Simulation summary

Within r²SCAN+U, V2Cu2O7 in Fdd2 is found to have a gain of a spin spiral over the lowest collinear order of 0.0 meV per magnetic atom, an angle from collinear of the spiral's nearest spins that turn of 0.00 ° and a twist of the spin spiral of 0 ° per nm.